We ran derived from r2SCAN and from AFQMC on cohesion (with the RPA's size correction) on Mg5SeS4 in I4/mmm and found that its volumetric cohesive energy from auxiliary-field quantum Monte Carlo is 0.216 eV/Å³.
We ran DFT-r2SCAN on a (0 1 0)-oriented surface of V2WO8 in Cm (V2WO8-terminated, with V2WO8 beneath) and found that its height of occupied surface states above the valence-band maximum (VBM) is 0.94 eV and its mean in-plane tensile surface stress is 1.9 N/m.
When TaVRu2 in P4/mmm is calculated with DFT-r2SCAN, the ρλ figure of merit along the worst transport axis is 10.9 ×10⁻¹⁶ Ω m².
When interstitial H in SrP3 in C2/m (in the growth that favours it most) is calculated with r2SCAN with HSE06 band edges (remark: further charges may be stable), the defect formation energy at the valence band maximum (q = +1) is 0.89 eV and the defect formation energy at the valence band maximum (q = -1) is 2.67 eV.
We ran r2SCAN+rVV10 on rutile IrO2(100)/monoclinic YTaO4(001) and found that its closest atomic contact across the interface is 1.99 Å and its dipole potential step across the interface is 0.498 eV.
When HfZrO4 in P-1 is calculated with DFT-r2SCAN, the mean atoms-in-molecules (AIM) basin volume for Hf is 9.8 Å³, the mean atoms-in-molecules (AIM) basin volume for Zr is 9.9 Å³ and the mean atoms-in-molecules (AIM) basin volume for O is 12.6 Å³.
We ran r2SCAN+rVV10 with HSE06 band edges on trigonal CaMg2As2(0001) on CsCl-type TlCl(110) and found that its band offset VBM(film) − VBM(substrate) is 2.14 eV and its band offset CBM(film) − CBM(substrate) is 1.72 eV.
We ran DFT-HSE06 on Zn4As2IBr in I-4 and found that its calculated bandgap energy is 2.2 eV.